HSE06, on the structure from r2SCAN, of the electrons alone, at long wavelengths run on SrHf(BO3)2 (space group R-3) finished: birefringence in HSE06 = 0.124, refractive index in HSE06 = 1.736